{"formula": "ZrTe₂(0001) (P3̄m1)/NiSb₂(010) (Pnnm)", "xc": "r2SCAN+rVV10", "separation work [J/m2]": 0.39, "shortest nearest-neighbor distance across the interface [Å]": 3.05, "work function of ZrTe₂ minus that of NiSb₂ [eV]": 0.30}
{"formula": "Ag(111) (Fm3̄m)/TiRu(111) (Pm3̄m)", "xc": "r2SCAN+rVV10", "separation work [J/m2]": 2.85, "shortest nearest-neighbor distance across the interface [Å]": 2.58, "work function of Ag minus that of TiRu [eV]": 0.22}
{"formula": "Sn(100) (I4₁/amd)/MgAg(110) (Pm3̄m), fit 2", "xc": "r2SCAN+rVV10", "separation work [J/m2]": 1.39, "shortest nearest-neighbor distance across the interface [Å]": 2.94, "work function of Sn minus that of MgAg [eV]": -0.137}
{"formula": "I4/mcm Ir3Si(001) on Im-3m W(111), fit 4", "xc": "r2SCAN+rVV10", "separation work [J/m2]": 6.22, "shortest nearest-neighbor distance across the interface [Å]": 2.46, "work function of Ir₃Si minus that of W [eV]": 0.995}
{"formula": "ZnS(110) (F4̄3m)/Mg₂V₂O₇(001) (P1̄)", "xc": "r2SCAN+rVV10", "separation work [J/m2]": 0.601, "shortest nearest-neighbor distance across the interface [Å]": 2.05, "interface dipole potential step ΔV [eV]": 0.972}
{"formula": "Ba₂SnO₄(001) (I4/mmm)/CsPbF₃(100) (Pm3̄m)", "xc": "r2SCAN+rVV10", "separation work [J/m2]": 0.68, "shortest nearest-neighbor distance across the interface [Å]": 2.30, "interface dipole potential step ΔV [eV]": -1.04}
{"formula": "PbO(100) (Pbcm)/Na₂Se(111) (Fm3̄m)", "xc": "r2SCAN+rVV10", "separation work [J/m2]": 0.23, "shortest nearest-neighbor distance across the interface [Å]": 3.16, "interface dipole potential step ΔV [eV]": 0.27}
{"formula": "Ca₂V₂O₇(001) (P1̄)/MoSe₂(0001) (P6₃/mmc)", "xc": "r2SCAN+rVV10", "separation work [J/m2]": 0.35, "shortest nearest-neighbor distance across the interface [Å]": 2.92, "interface dipole potential step ΔV [eV]": 0.00}
{"formula": "I4/mmm Sr2TiO4(110) on Pnma MgB4(001)", "xc": "r2SCAN+rVV10", "separation work [J/m2]": 1.71, "shortest nearest-neighbor distance across the interface [Å]": 1.42, "interface dipole potential step ΔV [eV]": -1.19}
{"formula": "Cr(110) on top of AlN(101̄0) (wurtzite type)", "xc": "r2SCAN+rVV10", "remark": "this method failed its lab check", "ideal work of separation (W_sep) [J/m2]": 2.73, "W_adh (upper limit 2 × metal surface energy) [J/m2]": 2.73, "θc [deg]": 97}
{"formula": "Ru(0001) on top of PbWO₄(101) (scheelite type)", "xc": "r2SCAN+rVV10", "remark": "this method failed a lab check: a work of adhesion's change between two substrates", "ideal work of separation (W_sep) [J/m2]": 1.01, "W_adh (upper limit 2 × metal surface energy) [J/m2]": 1.01, "θc [deg]": 134}
{"formula": "Fe(111) (Im3̄m)/BAs(111)A (F4̄3m), fit 3", "xc": "r2SCAN+rVV10", "remark": "this method failed a lab check: work of separation", "separation work [J/m2]": 3.57}
{"formula": "Bi₂Ru₂O₇(111) (Fd3̄m)/LaGa₂(0001) (P6/mmm)", "xc": "r2SCAN+rVV10", "separation work [J/m2]": 4.32, "shortest nearest-neighbor distance across the interface [Å]": 1.97}
{"formula": "I4/mmm TaNi2(110) on Fm-3m ScS(100)", "xc": "r2SCAN+rVV10", "separation work [J/m2]": 2.35, "shortest nearest-neighbor distance across the interface [Å]": 2.38, "work function of TaNi₂ minus that of ScS [eV]": 2.12}
{"formula": "Cmcm SnSe(010) on R-3c NaNO3(11-20)", "xc": "r2SCAN+rVV10", "separation work [J/m2]": 0.233, "shortest nearest-neighbor distance across the interface [Å]": 2.98, "interface dipole potential step ΔV [eV]": 0.118}
{"formula": "TaN(112̄0) (P6̄m2)/BaTe(100) (Fm3̄m)", "xc": "r2SCAN+rVV10", "remark": "this method failed a lab check: work of separation", "separation work [J/m2]": 1.64}